First-principles data

| formula | symmetry | method | result |
|---|---|---|---|
| Cs₄Cu₄Te₃Se | Cm, monoclinic | DFT-PBEsol | unit cell volume (24 atoms) 940.0 Å³; volume per atom 39.17 Å³ |
| zinc-blende germanium carbide | - | DFT (r2SCAN) | unit cell volume 95.48 Å³; number of formula units Z 4 |
| NbPdNO | P4/nmm | hybrid DFT (HSE06) | cell volume V 84.78 Å³; number of formula units Z 2 |
| Hf₂GeTiO₈ | Cmm2, orthorhombic | DFT (r2SCAN) | unit cell volume 268.5 Å³; number of atoms in the cell 24 |